First-principles data

crystal & symmetry & theory & remark & result \\
\hline
trigonal NaRbTeCl6 & P312, trigonal & r2SCAN+rVV10 & - & magnetic moment 0.00 μB per formula unit \\
LiTi7Al24 & P4/mmm & r²SCAN & - & net magnetic moment 0.00 μB/formula unit \\
rhombohedral AlMn2SbO6 & R3, rhombohedral & r²SCAN & - & magnetic moment 0.00 μB/formula unit \\
monoclinic MgB2O4 & C2/c, monoclinic & r2SCAN+rVV10 & - & magnetic moment per formula unit 0.00 μB \\
monoclinic Sn3V2S10 & C2/m, monoclinic & HSE03 & another spin order may be lower & magnetic moment per formula unit 2.00 μB \\
rhombohedral Co5Fe9Gd4 & R-3m, rhombohedral & r²SCAN & - & net magnetisation 0.04 μB per formula unit \\
AlCr2C MAX phase & P63/mmc, hexagonal & LAK & in its own antiferromagnetic order & magnetic moment per formula unit 0.00 μB \\
LiIr3 & Imm2 & r²SCAN & - & net magnetic moment 0.00 μB/formula unit \\
tetragonal RhNb & P4/mmm, tetragonal & r²SCAN & - & magnetic moment 0.00 μB/formula unit \\
tetragonal RbCs4F5 & I4/m, tetragonal & r²SCAN & - & magnetic moment 0.00 μB per formula unit \\
orthorhombic NbW2VS8 & Pmm2, orthorhombic & PBE+D3(BJ) & other calculations of this phase find no net moment & total magnetic moment 1.34 μB per formula unit \\
trigonal Pt3Rh6B & P-31m, trigonal & r²SCAN & - & total spin moment per formula unit 2.80 μB \\
monoclinic Ge2WO5 & P21/c, monoclinic & r²SCAN & - & magnetic moment 0.00 μB per formula unit \\
monoclinic AlCs6Sb3 & P21/m, monoclinic & r2SCAN+rVV10 & - & magnetic moment per formula unit 0.00 μB \\
tetragonal SnTh2N2 & I4/mmm, tetragonal & r²SCAN & - & magnetic moment 0.00 μB per formula unit \\
rhombohedral MnMo2W2 & R-3m, rhombohedral & r²SCAN & - & magnetic moment 0.00 μB per formula unit \\
rhombohedral GaCoLa2O6 & R-3, rhombohedral & r2SCAN+U & - & magnetic moment 0.00 μB/formula unit \\
monoclinic Ni3Cu3Co2 & Pm, monoclinic & r²SCAN & another spin order may be lower & magnetic moment per formula unit 5.51 μB \\
orthorhombic AlFe5 & Cmmm, orthorhombic & r²SCAN & - & net magnetisation 12.82 μB per formula unit \\
tetragonal Mn2GdSi2 & I4/mmm, tetragonal & optPBE-vdW & another spin order may be lower & total spin moment per formula unit 10.43 μB \\
orthorhombic Pt3Fe8Mn & Pmmm, orthorhombic & r²SCAN & not the ground state; doubtful: it relaxed to a cell whose proportions differ from the given one's by over 8% & magnetic moment 28.77 μB/formula unit \\
tetragonal CoMnBaSi2 & P4/nmm, tetragonal & r²SCAN & - & magnetic moment 0.00 μB per formula unit \\
orthorhombic Hf5Sc3 & Pmm2, orthorhombic & r²SCAN & - & total spin moment per formula unit 0.26 μB \\
hexagonal SnZnY & P63/mmc, hexagonal & r2SCAN+rVV10 & - & total magnetic moment 0.00 μB per formula unit \\
cubic GaCo2Ru & Fm-3m, cubic & PBEsol & - & net magnetic moment 4.17 μB per formula unit \\
hexagonal Au3Mn & P63/mmc, hexagonal & r²SCAN & - & total spin moment per formula unit 0.00 μB \\
Cs2SnP2 & Ibam & HSEsol & - & total spin moment 0.00 μB per formula unit \\
monoclinic VFeCoO4 & Cm, monoclinic & r²SCAN & the magnetic order is undecided & total magnetic moment per formula unit 0.00 μB \\
orthorhombic Pt2PaY & Pmmn, orthorhombic & r²SCAN & - & net magnetisation 0.00 μB per formula unit \\
Mg3In2AlP3Se3 & Pmn21 & r2SCAN+rVV10 & - & total spin moment 0.00 μB/formula unit \\
BaSrPd & R3m & r2SCAN+rVV10 & - & total spin moment per formula unit 0.00 μB \\
orthorhombic CoNbB & Pnma, orthorhombic & r²SCAN & - & total spin moment 0.4 μB per formula unit \\